We ran r²SCAN on lanthanum niobium oxide (La₃NbO₇) (space group Pnma, no. 62) (at a temperature of 300 K) and found that its frequency below which heat is carried (50%) is 59 cm-1 and its frequency below which heat is carried (90%) is 283 cm-1.

We ran r²SCAN on HgZrF5 (space group P21/c) and found that its mean Bader basin volume (Hg) is 25.3 Å³, its mean Bader basin volume (Zr) is 9.3 Å³ and its mean Bader basin volume (F) is 13.3 Å³.

We ran r²SCAN on cesium calcium hafnium fluoride (CsCaHfF₇) (space group Cmcm, no. 63) (remark: has imaginary modes; without LO-TO splitting) and found that its highest zone-center phonon frequency is 577 cm⁻¹.

We ran r²SCAN on YGa2Ge2 (space group P-3m1) and found that its interband ε2 (3 eV) is 19 and its interband ε2 (5 eV) is 8.6.

When Tb4HfAl15 (space group R-3m) is calculated with r²SCAN, the interband ε2 (3 eV) is 22 and the interband ε2 (5 eV) is 8.7.

When Ge₂SbS₃ (space group P2₁/m, no. 11) is calculated with r2SCAN+rVV10, the states at the Fermi level per eV per atom of its element (Ge 4s) is 0.11, the states at the Fermi level per eV per atom of its element (Ge 4p) is 0.088, the states at the Fermi level per eV per atom of its element (Sb 5s) is 0.019, the states at the Fermi level per eV per atom of its element (Sb 5p) is 0.31 and the states at the Fermi level per eV per atom of its element (S 3p) is 0.17.

We ran r2SCAN+SOC on CsPbGaF6 (space group P312) and found that its valence spin splitting is 4 meV and its conduction spin splitting is 0.00 meV.

When Ba3MgMo2O9 (space group C2) is calculated with r2SCAN+U, the energy above hull is 12 meV/atom and the density is 6.34 g/cm³.